Simulation summary

Within MACE-MPA-0+D3(BJ) (machine-learned potential), Be₂CuGaSe₄ (beryllium copper gallium selenide) in I-42m, No. 121 is found to have a unit cell volume (Z = 2) of 307.5 Å³.

Mg₁₅Hf₄₈AuN₁₆ (magnesium hafnium gold nitride) in Fmm2, No. 42 was studied in r2SCAN, where its unit cell volume equals 5654 Å³, its number of atoms in the cell equals 320 and its volume per atom equals 17.67 Å³.

Within LDA, SrPb2O2Cl2 in C2/m is found to have a unit cell volume (14 atoms) of 314.6 Å³.

Hf₂SnS₆ (hafnium tin sulfide) in P-3m1, No. 164 was studied in r2SCAN+rVV10, where its unit cell volume (Z = 1) equals 203.4 Å³.

copper dibromide (CuBr₂) in C2/c, No. 15 was studied in rev-vdW-DF2, where its unit cell volume equals 690.2 Å³ and its number of formula units Z equals 8.

Within r2SCAN, molybdenum dinitride (MoN₂) in P-6m2, No. 187 is found to have a unit cell volume of 28.35 Å³ and a number of formula units Z of 1.

Cs₂InAlH₆ (cesium indium aluminum hydride) in Cmcm, No. 63 was studied in r2SCAN, where its unit cell volume equals 923.2 Å³ and its number of formula units Z equals 4.

MnFeO₃ (manganese iron oxide) in R3c, No. 161 was studied in CHGNet 0.3.0 (machine-learned potential) (remark: not the ground state), where its unit cell volume (hexagonal axes, Z = 6) equals 324.3 Å³.

Within PBE, Ga₂AsSb in R3m, No. 160 is found to have a unit cell volume (hexagonal axes, 24 atoms) of 644.3 Å³.

copper germanium telluride (Cu₂GeTe₃) in Cm, No. 8 was studied in MACE-MPA-0 (machine-learned potential), where its unit cell volume (Z = 4) equals 671.0 Å³.

BaZn2AlGe in C2 was studied in PET-OMat-S (machine-learned potential), where its unit cell volume equals 224.3 Å³ and its number of atoms in the cell equals 10.

Within MACE-MPA-0 (machine-learned potential), ZrFeSb (zirconium iron antimonide) in P6₃mc, No. 186 is found to have a unit cell volume (6 atoms) of 110.2 Å³.

Cu₃SbSe₄ in I-42m, No. 121 was studied in HSE06, where its unit cell volume (16 atoms) equals 367.0 Å³.

dicopper tin trisulfide (Cu₂SnS₃) in Cc, No. 9 was studied in MACE-MPA-0+D3(BJ) (machine-learned potential), where its unit cell volume (Z = 4) equals 466.8 Å³ and its volume per atom equals 19.45 Å³.

Sr₃Nb₂CS₄ in P2/m, No. 10 was studied in r2SCAN, where its unit cell volume equals 1825 Å³, its number of formula units Z equals 8 and its volume per atom equals 22.81 Å³.

C₆H₁₂N₂O₈ in P-1, No. 2 was studied in HSE06+D3, where its unit cell volume (Z = 1) equals 245.6 Å³.